Computed values

Formula, Symmetry, Functional, Remark, Result
mercury beryllium sulfide (HgBeS2), Pna2_1, r²SCAN+rVV10, -, volume per atom 19 Å3/atom
cesium potassium hafnium selenide (CsKHfSe3), C2/c, r²SCAN + spin-orbit coupling, -, valence-band spin splitting 0.00 meV; valence-band linear Rashba/Dresselhaus spin-splitting coefficient 0.00 eV Å; spin splitting Δ_CB 0.00 meV; CB spin-splitting coefficient α 0.00 eV Å
bismuth iron oxide (Bi12FeO20), I222, r²SCAN+U, without LO-TO splitting, top zone-centre optical mode 635 cm-1
CaTa4O11(11-20) on SiGe(110), -, r²SCAN+rVV10, -, W_sep 1.22 J m-2; shortest interatomic distance across the interface 1.66 Å; interface dipole -0.57 eV
Ag2GaAlS4, I-4, r2SCAN, -, calculated minimum direct band gap 2.04 eV
lithium platinate (Li2PtO3), C2/m, r²SCAN+D3(BJ), without LO-TO splitting, top zone-centre optical mode 615 cm-1
NpCr2Si2, I4/mmm, r2SCAN, -, average Bader charge of Np 1.40 e; average Bader charge of Cr 0.45 e; average Bader charge of Si -1.15 e
Pd3AuSb, C2/c, r2SCAN, -, resistivity–mean free path product along the worst axis 22.8 ×10⁻¹⁶ Ω m²